Formula	Space group	Functional	Sommerfeld constant γ [mJ/(mol K²)]
Ba3Au	P-3m1	PBEsol with the coupling to phonons	18.54
tetragonal Zr$_4$RhCu	I422	PBEsol with the coupling to phonons	34.65